Formula  Space group  Functional  Remark  Result
Ba$_2$Mg$_5$Zn$_5$  Pmmm, #47  r²SCAN  -  elastic constant C$_{44}$ 20.2 GPa; elastic constant C$_{55}$ 31.9 GPa; elastic constant C$_{66}$ 26.6 GPa
C$_{13}$H$_{12}$O$_4$  P2$_1$, #4  r2SCAN+rVV10  -  elastic constant C$_{46}$ -2.2 GPa
EuZn$_{11}$  I4$_1$/amd, #141  r²SCAN  -  elastic constant C$_{11}$ 169 GPa; elastic constant C$_{12}$ 43.6 GPa; elastic constant C$_{13}$ 43.9 GPa; elastic constant C$_{33}$ 174 GPa; elastic constant C$_{44}$ 60.8 GPa; elastic constant C$_{66}$ 53.3 GPa
YCuAg$_2$  Cmcm, #63  r²SCAN  -  elastic constant C$_{44}$ 30.0 GPa; elastic constant C$_{55}$ 44.5 GPa; elastic constant C$_{66}$ 42.0 GPa
BaCo(SO$_4$)$_2$  P$\bar{1}$, #2  r2SCAN+U  -  elastic constant C$_{11}$ 81.9 GPa; elastic constant C$_{12}$ 41.1 GPa; elastic constant C$_{13}$ 31.4 GPa; elastic constant C$_{22}$ 120 GPa; elastic constant C$_{23}$ 52.0 GPa; elastic constant C$_{33}$ 105 GPa
La$_8$Sn$_5$Te  I$\bar{4}$, #82  r²SCAN  -  elastic constant C$_{16}$ 0.2 GPa
Ba$_2$Ru$_2$Ge$_2$C  C2/m, #12  r²SCAN  -  elastic constant C$_{46}$ 1.4 GPa
Mg$_2$VN$_3$  Cmc2$_1$, #36  r²SCAN  -  elastic constant C$_{44}$ 79.4 GPa; elastic constant C$_{55}$ 79.5 GPa; elastic constant C$_{66}$ 57.5 GPa
Ir2GeSi  P21/c  r²SCAN  -  elastic constant C$_{11}$ 220 GPa; elastic constant C$_{12}$ 174 GPa; elastic constant C$_{13}$ 156 GPa; elastic constant C$_{22}$ 354 GPa; elastic constant C$_{23}$ 143 GPa; elastic constant C$_{33}$ 434 GPa
CaMg$_2$Al  Cmcm, #63  r²SCAN  -  elastic constant C$_{11}$ 75.6 GPa; elastic constant C$_{12}$ 20.5 GPa; elastic constant C$_{13}$ 33.9 GPa; elastic constant C$_{22}$ 80.5 GPa; elastic constant C$_{23}$ 16.8 GPa; elastic constant C$_{33}$ 52.2 GPa
Ag$_2$SnTe$_2$S  Cmc2$_1$, #36  r2SCAN+rVV10  -  elastic constant C$_{44}$ 9.0 GPa; elastic constant C$_{55}$ 12.3 GPa; elastic constant C$_{66}$ 11.6 GPa
Na2S4O6·2H2O  C2  r²SCAN  -  elastic constant C$_{44}$ 9.0 GPa; elastic constant C$_{55}$ 13.6 GPa; elastic constant C$_{66}$ 7.6 GPa; elastic constant C$_{15}$ -11.9 GPa; elastic constant C$_{25}$ -1.2 GPa; elastic constant C$_{35}$ -7.4 GPa
La4FeGa3O12  P-1  r2SCAN+U  -  elastic constant C$_{11}$ 270 GPa; elastic constant C$_{12}$ 122 GPa; elastic constant C$_{13}$ 155 GPa; elastic constant C$_{22}$ 324 GPa; elastic constant C$_{23}$ 131 GPa; elastic constant C$_{33}$ 254 GPa
La$_{21}$Fe$_8$C$_{12}$Sb$_7$  Fm$\bar{3}$m, #225  r²SCAN  -  elastic constant C$_{11}$ 103 GPa; elastic constant C$_{12}$ 40.0 GPa; elastic constant C$_{44}$ 32.7 GPa
Ta5WMo4  P4/mmm  r²SCAN  -  elastic constant C$_{11}$ 395 GPa; elastic constant C$_{12}$ 169 GPa; elastic constant C$_{13}$ 169 GPa; elastic constant C$_{33}$ 389 GPa; elastic constant C$_{44}$ 60.7 GPa; elastic constant C$_{66}$ 62.2 GPa
Co$_2$Al  Cmcm, #63  r²SCAN  -  elastic constant C$_{11}$ 233 GPa; elastic constant C$_{12}$ 134 GPa; elastic constant C$_{13}$ 138 GPa; elastic constant C$_{22}$ 340 GPa; elastic constant C$_{23}$ 37.6 GPa; elastic constant C$_{33}$ 351 GPa
Mg$_8$Pt$_2$In  C2/m, #12  r²SCAN  -  elastic constant C$_{46}$ 1.1 GPa
C2H8CdCl3N  P21/c  r2SCAN+rVV10  -  elastic constant C$_{44}$ 8.5 GPa; elastic constant C$_{55}$ 5.7 GPa; elastic constant C$_{66}$ 6.4 GPa; elastic constant C$_{15}$ 2.1 GPa; elastic constant C$_{25}$ 0.3 GPa; elastic constant C$_{35}$ -6.0 GPa
Ba$_3$Ca$_{12}$Mg  P4/mmm, #123  r²SCAN  -  elastic constant C$_{11}$ 26.6 GPa; elastic constant C$_{12}$ 5.8 GPa; elastic constant C$_{13}$ 14.2 GPa; elastic constant C$_{33}$ 14.9 GPa; elastic constant C$_{44}$ 13.9 GPa; elastic constant C$_{66}$ 6.8 GPa
AgVP$_2$Se$_6$  P1, #1  r2SCAN+rVV10  -  elastic constant C$_{44}$ 8.5 GPa; elastic constant C$_{55}$ 8.0 GPa; elastic constant C$_{66}$ 25.6 GPa; elastic constant C$_{14}$ -0.4 GPa; elastic constant C$_{15}$ -0.5 GPa; elastic constant C$_{16}$ -1.7 GPa
MnSiTe3  R-3  r2SCAN+rVV10  -  elastic constant C$_{11}$ 82.8 GPa; elastic constant C$_{12}$ 27.0 GPa; elastic constant C$_{13}$ 16.1 GPa; elastic constant C$_{33}$ 27.8 GPa; elastic constant C$_{44}$ 6.5 GPa; elastic constant C$_{14}$ 0.7 GPa
SrFeF5  C2/c  r2SCAN+U  -  elastic constant C$_{44}$ 35.2 GPa; elastic constant C$_{55}$ 48.7 GPa; elastic constant C$_{66}$ 15.5 GPa; elastic constant C$_{15}$ 50.7 GPa; elastic constant C$_{25}$ -17.6 GPa; elastic constant C$_{35}$ -22.5 GPa
Li$_2$CuSn$_2$  I4$_1$/amd, #141  r²SCAN  -  elastic constant C$_{11}$ 104 GPa; elastic constant C$_{12}$ 19.8 GPa; elastic constant C$_{13}$ 39.4 GPa; elastic constant C$_{33}$ 80.5 GPa; elastic constant C$_{44}$ 40.8 GPa; elastic constant C$_{66}$ 23.3 GPa
ScHf$_5$N$_3$  C2/m, #12  r²SCAN  -  elastic constant C$_{11}$ 358 GPa; elastic constant C$_{12}$ 105 GPa; elastic constant C$_{13}$ 96.6 GPa; elastic constant C$_{22}$ 377 GPa; elastic constant C$_{23}$ 104 GPa; elastic constant C$_{33}$ 372 GPa
NaVO$_2$  C2/m, #12  r2SCAN+U  -  elastic constant C$_{11}$ 232 GPa; elastic constant C$_{12}$ 67.0 GPa; elastic constant C$_{13}$ 68.0 GPa; elastic constant C$_{22}$ 323 GPa; elastic constant C$_{23}$ 51.9 GPa; elastic constant C$_{33}$ 223 GPa
NiSc$_2$B$_4$O$_{10}$  P2$_1$/c, #14  r2SCAN+U  -  elastic constant C$_{46}$ -6.2 GPa
Y2Co2Cu  Immm  r²SCAN  -  elastic constant C$_{11}$ 162 GPa; elastic constant C$_{12}$ 75.5 GPa; elastic constant C$_{13}$ 48.6 GPa; elastic constant C$_{22}$ 168 GPa; elastic constant C$_{23}$ 56.4 GPa; elastic constant C$_{33}$ 142 GPa
Ni$_3$Pt$_2$Sn$_4$  P3m1, #156  r²SCAN  -  elastic constant C$_{11}$ 211 GPa; elastic constant C$_{12}$ 121 GPa; elastic constant C$_{13}$ 84.8 GPa; elastic constant C$_{33}$ 261 GPa; elastic constant C$_{44}$ 58.1 GPa; elastic constant C$_{14}$ -5.8 GPa
Pd2AuF8  C2/m  r²SCAN  -  elastic constant C$_{46}$ 0.9 GPa
CdPdF$_6$  R$\bar{3}$, #148  r²SCAN  -  elastic constant C$_{11}$ 49.8 GPa; elastic constant C$_{12}$ 12.4 GPa; elastic constant C$_{13}$ 30.1 GPa; elastic constant C$_{33}$ 66.7 GPa; elastic constant C$_{44}$ 32.7 GPa; elastic constant C$_{14}$ -13.7 GPa
Sc$_2$IrGa  P4/mmm, #123  r²SCAN  elastically unstable  elastic constant C$_{11}$ 113 GPa; elastic constant C$_{12}$ 152 GPa; elastic constant C$_{13}$ 101 GPa; elastic constant C$_{33}$ 139 GPa; elastic constant C$_{44}$ 82.5 GPa; elastic constant C$_{66}$ 76.4 GPa
SrCaAuSi$_3$  Fmmm, #69  r²SCAN  -  elastic constant C$_{44}$ 32.8 GPa; elastic constant C$_{55}$ 71.6 GPa; elastic constant C$_{66}$ 38.6 GPa